Task: estimate the GGA-PBEsol result for FeB-type titanium monosilicide ([001]–[010] shear strain: +4.5%).
Answer: D(E) averaged from about 0.2 eV below to about 0.2 eV above EF 0.305 states/eV per atom, E(ε) − E(0) 9.068 meV per atom and shear stress σs 4.421 GPa

Q: What does PBEsol+SOC give for Co2Lu3Zn [#123]?
A: The D(E) averaged from about 0.2 eV below to about 0.2 eV above EF is 0.576 states/eV per atom, the maximum atom-resolved spin moment is 0.448 μ_B and the maximum on-site orbital magnetic moment (absolute value) is 0.041 μ_B.

Q: What does r²SCAN give for SrZnO2 (strontium zinc oxide) [#123]?
A: The D(E) averaged from about 0.2 eV below to about 0.2 eV above EF is 0.057 states/eV per atom.

Task: estimate the r²SCAN result for Al2In2N3Sb [#8].
Answer: D(E) averaged from about 0.2 eV below to about 0.2 eV above EF 0.164 states/eV per atom

Task: estimate the optB86b-vdW result for LaInH6 [R-3m].
Answer: D(E) averaged from about 0.2 eV below to about 0.2 eV above EF 0.124 states/eV per atom

Task: estimate the GGA-PBEsol result for Hf3Cr2C2N3 [R3m] (on the lattice of Ti3Cr2C2N3) (remark: doubtful).
Answer: D(E) averaged from about 0.2 eV below to about 0.2 eV above EF 0.315 states/eV per atom, spin polarization P close to the Fermi level -32.80 % and maximum atom-resolved spin moment 1.822 μ_B

Q: What does HSE give for Ag5Al3 [#12]?
A: The D(E) averaged from about 0.2 eV below to about 0.2 eV above EF is 0.199 states/eV per atom.

Task: estimate the LDA result for Cu3FeTi4 [#123].
Answer: D(E) averaged from about 0.2 eV below to about 0.2 eV above EF 1.330 states/eV per atom, spin polarization P close to the Fermi level -3.52 % and maximum atom-resolved spin moment 0.390 μ_B

Task: estimate the r²SCAN result for PdAu2Zn2 [R-3m] (at 1.5 GPa).
Answer: D(E) averaged from about 0.2 eV below to about 0.2 eV above EF 0.209 states/eV per atom

Q: What does HSE06+D3(BJ) give for Se4Sn2TaTe2 [#12] (biaxial ε∥ = -0.5%, (001) plane)?
A: The D(E) averaged from about 0.2 eV below to about 0.2 eV above EF is 0.205 states/eV per atom, the E(ε) − E(0) is 0.254 meV per atom and the average in-plane normal stress (+ tensile, − compressive) is -0.372 GPa.

Task: estimate the optB88-vdW result for CaHfSb [#129].
Answer: D(E) averaged from about 0.2 eV below to about 0.2 eV above EF 0.362 states/eV per atom

Task: estimate the HSE result for AsBi4Ga4In [#160] (lattice fixed to that of InGa4AsSb4).
Answer: D(E) averaged from about 0.2 eV below to about 0.2 eV above EF 0.050 states/eV per atom

Task: estimate the GGA-PBEsol result for the (001) surface of YbAuIn2 [Cmcm] (7.5 Å film) (remark: doubtful).
Answer: D(E) averaged from about 0.2 eV below to about 0.2 eV above EF 1.696 states/eV per atom

Task: estimate the GGA-PBEsol result for CuGaNiPt [#129].
Answer: D(E) averaged from about 0.2 eV below to about 0.2 eV above EF 0.415 states/eV per atom

Q: What does HSE06+D3(BJ) give for CS2 (carbon disulfide) [#194] (external pressure of 1.5 GPa)?
A: The D(E) averaged from about 0.2 eV below to about 0.2 eV above EF is 0.427 states/eV per atom.

Q: What does HSEsol give for hexagonal titanium diboride (biaxial ε∥ = +2.4%, (10-10) plane)?
A: The D(E) averaged from about 0.2 eV below to about 0.2 eV above EF is 0.103 states/eV per atom, the E(ε) − E(0) is 19.84 meV per atom and the average in-plane normal stress (+ tensile, − compressive) is 15.31 GPa.

Q: What does r²SCAN give for CrGeMnV [#216] (-1.2% uniaxial strain parallel to [110]) (remark: doubtful)?
A: The D(E) averaged from about 0.2 eV below to about 0.2 eV above EF is 0.524 states/eV per atom, the ⟨vF⟩ is 2.520 10⁵ m/s, the spin polarization P close to the Fermi level is -99.67 %, the maximum atom-resolved spin moment is 1.841 μ_B, the E(ε) − E(0) is 1.343 meV per atom and the σ (uniaxial, tension positive) is -2.929 GPa.

Task: estimate the HSEsol result for AgRh7 [#225].
Answer: D(E) averaged from about 0.2 eV below to about 0.2 eV above EF 0.873 states/eV per atom

Q: What does WC give for AuCo4Ta [#216]?
A: The D(E) averaged from about 0.2 eV below to about 0.2 eV above EF is 1.456 states/eV per atom, the spin polarization P close to the Fermi level is -59.30 % and the maximum atom-resolved spin moment is 0.781 μ_B.

Q: What does rMS-RPBEl give for the (110) surface of PbFe2SnO6 [Pmn21] (8.9 Å film) (remark: not the ground state)?
A: The D(E) averaged from about 0.2 eV below to about 0.2 eV above EF is 0.315 states/eV per atom, the spin polarization P close to the Fermi level is -78.55 % and the maximum atom-resolved spin moment is 3.784 μ_B.

Task: estimate the LDA result for the (10-10) Al6IrSi2 surface [#189] (5.8 Å thick).
Answer: D(E) averaged from about 0.2 eV below to about 0.2 eV above EF 0.316 states/eV per atom

Q: What does r²SCAN give for B2CuLa2N2Rh [#115]?
A: The D(E) averaged from about 0.2 eV below to about 0.2 eV above EF is 0.400 states/eV per atom, the modulus of rigidity (Hill average) is 68.99 GPa, the Hill-averaged Young's modulus is 180.5 GPa, the elastic stiffness coefficient c11 is 223.2 GPa, the elastic stiffness coefficient c12 is 134.0 GPa and the elastic stiffness coefficient c13 is 112.2 GPa.

Task: estimate the r²SCAN result for Co7Sn [#225] (lattice fixed to that of Pd7Sn).
Answer: D(E) averaged from about 0.2 eV below to about 0.2 eV above EF 1.056 states/eV per atom, spin polarization P close to the Fermi level -73.63 % and maximum atom-resolved spin moment 1.999 μ_B

Task: estimate the HSE03 result for CHfV [#31].
Answer: D(E) averaged from about 0.2 eV below to about 0.2 eV above EF 0.574 states/eV per atom

Task: estimate the GGA-PBEsol result for L12 CoPt3 (-0.75% uniaxial strain parallel to [110]) (remark: doubtful).
Answer: D(E) averaged from about 0.2 eV below to about 0.2 eV above EF 1.364 states/eV per atom, ⟨vF⟩ 3.372 10⁵ m/s, spin polarization P close to the Fermi level -39.81 % and E(ε) − E(0) 0.802 meV per atom

Task: estimate the GGA-PBEsol result for CoCuPt [#129].
Answer: D(E) averaged from about 0.2 eV below to about 0.2 eV above EF 0.740 states/eV per atom, spin polarization P close to the Fermi level -45.75 %, modulus of rigidity (Hill average) 93.70 GPa, Hill-averaged Young's modulus 246.7 GPa, elastic stiffness coefficient c11 387.3 GPa and elastic stiffness coefficient c12 121.7 GPa

Q: What does GGA-PBEsol give for Cr7Ge [Pm-3] (-1% biaxial strain in the (001) plane)?
A: The D(E) averaged from about 0.2 eV below to about 0.2 eV above EF is 0.902 states/eV per atom, the E(ε) − E(0) is 4.063 meV per atom and the average in-plane normal stress (+ tensile, − compressive) is -5.751 GPa.

Q: What does optPBE-vdW give for Mg2ZnAl6 [C2/m]?
A: The D(E) averaged from about 0.2 eV below to about 0.2 eV above EF is 0.351 states/eV per atom.

Task: estimate the r²SCAN result for B2In3P2Sb3 [#12] (remark: doubtful).
Answer: D(E) averaged from about 0.2 eV below to about 0.2 eV above EF 0.425 states/eV per atom

Q: What does vdW-DF-cx give for InPt5 [#189]?
A: The D(E) averaged from about 0.2 eV below to about 0.2 eV above EF is 1.097 states/eV per atom.

Task: estimate the r²SCAN result for the (1 0 0) Ir8Pt surface [#139] (16.3 Å thick).
Answer: D(E) averaged from about 0.2 eV below to about 0.2 eV above EF 1.149 states/eV per atom

Q: What does LAK give for In5Ni2Zr [#139] (biaxial ε∥ = +1.5%, (001) plane)?
A: The D(E) averaged from about 0.2 eV below to about 0.2 eV above EF is 0.367 states/eV per atom.